Calculated properties

When Pd3Au4Bi (No. 139) is calculated with DFT (r2SCAN), the hull distance is 77 meV/atom, the crystal binding energy relative to isolated atoms is 3.61 eV atom⁻¹, the Fermi-level density of states is 0.36 per eV per atom, the band-structure Sommerfeld coefficient γ_band is 6.80 mJ/(mol K²), the ρ_calc is 15.41 g/cm3 and the heat of formation with spin-orbit effects included is -0.051 eV atom⁻¹.
We ran PBEsol+DMFT on Sr2CuO3 (No. 71) and found that its Sommerfeld constant is 2.712 mJ/(mol K²).
When langasite-type Sr3Ga3NbSi2O14 is calculated with DFT (r2SCAN), the heat capacity Cv at 50 K is 76 J/(mol K), the heat capacity Cv at 100 K is 189 J/(mol K), the heat capacity Cv at 200 K is 334 J/(mol K), the heat capacity Cv at 298 K is 416 J/(mol K), the heat capacity Cv at 600 K is 520 J/(mol K) and the heat capacity Cv at 1000 K is 552 J/(mol K).
When CrI2F2 (No. 65) is calculated with r²SCAN+U+rVV10, the hull distance is 124 meV/atom, the Fermi-level density of states is 0.19 per eV per atom, the band-structure Sommerfeld coefficient γ_band is 2.30 mJ/(mol K²), the ρ_calc is 4.85 g/cm3 and the heat of formation with spin-orbit effects included is -1.648 eV atom⁻¹.
When La2ZnGa3 (No. 69) is calculated with DFT (r2SCAN), the hull distance is 17 meV/atom, the crystal binding energy relative to isolated atoms is 3.68 eV atom⁻¹, the Fermi-level density of states is 0.55 per eV per atom, the band-structure Sommerfeld coefficient γ_band is 7.86 mJ/(mol K²) and the ρ_calc is 6.39 g/cm3.
We ran r²SCAN+U on NiPtSnO6 (No. 102) and found that its hull distance is 89 meV/atom, its Fermi-level density of states is 0.18 per eV per atom, its band-structure Sommerfeld coefficient γ_band is 3.87 mJ/(mol K²), its ρ_calc is 7.83 g/cm3 and its heat of formation with spin-orbit effects included is -1.099 eV atom⁻¹.
We ran DFT (r2SCAN) on La2CuIn (P4/mmm) and found that its hull distance is 65 meV/atom, its crystal binding energy relative to isolated atoms is 3.90 eV atom⁻¹, its Fermi-level density of states is 0.80 per eV per atom, its band-structure Sommerfeld coefficient γ_band is 7.60 mJ/(mol K²) and its ρ_calc is 6.89 g/cm3.
We ran DFT (PBEsol) on CsSiH3 (P21/m) (remark: doubtful) and found that its mean linear expansion coefficient α at room temperature is 55.45 ppm/K, its overall Grueneisen parameter (T = 300 K) is 1.450, its constant-pressure heat capacity at room temperature is 80.60 J/(mol K) and its absolute entropy at 298.15 K is 119.35 J/(mol K).